Computed values

intermetallic CaPt2Al3 (space group C2/m)
functional: r2SCAN
plasma frequency: 4.12 eV
r.m.s. Fermi speed: 5.96 ×10⁵ m/s
product of resistivity and mean free path: 18.4 ×10⁻¹⁶ Ω m²
lowest plasma frequency ω_p: 2.68 eV
ħω_p (max): 5.44 eV
ρλ product along the best axis: 11.4 ×10⁻¹⁶ Ω m²

ordered SnTe0.5Se1.5 (space group Pm), (20-1)-oriented surface, Sn-terminated, with Se, Se, Sn and Te beneath, from the bulk band edges
functional: HSE06
surface ionization energy: 5.5 eV

Ba2PN3 (space group P-1), holes
functional: r2SCAN with spin–orbit coupling
thermoelectric power at 600 K and a carrier density of 1e+18 cm⁻³: 760 uV/K
thermoelectric power at 600 K and a carrier density of 1e+19 cm⁻³: 562 uV/K
thermoelectric power at 600 K and a carrier density of 1e+20 cm⁻³: 364 uV/K
thermoelectric power at 600 K and a carrier density of 1e+21 cm⁻³: 168 uV/K

AgAsO3 (space group C2/m)
functional: r2SCAN
remark: without LO-TO splitting
highest-frequency Γ mode without LO–TO splitting: 742 cm-1

intermetallic TaTi (space group Pm-3m), 1 + 1 superlattice
functional: r2SCAN
density: 10.91 g/cm^3
average nearest-neighbor distance: 2.828 Å
lattice parameter along the a axis: 3.266 Å
avg. distance from Ta to its 8 NNs: 2.828 Å
avg. distance from Ti to its 8 NNs: 2.828 Å

Sc2NbB5 (space group Pmma), (112) surface
functional: r2SCAN
vacuum work function: 3.8 eV

intermetallic Sr2Pd4Zn5 (space group Fmmm)
functional: r2SCAN
shear modulus μ: 32.2 GPa
modulus of elasticity: 84.8 GPa
Poisson ratio: 0.32
density: 7.18 g/cm^3
bulk modulus B: 74.8 GPa
universal elastic anisotropy index: 0.46

C26H28N4O10 (space group P-1)
functional: r2SCAN+rVV10
hull distance: 167 meV atom⁻¹
cohesive energy per atom: 4.98 eV per atom
density: 1.53 g/cm^3